DFT results

PBEsol gives rutile (TiO2) a cell volume V (Z = 2) of 61.92 Å³.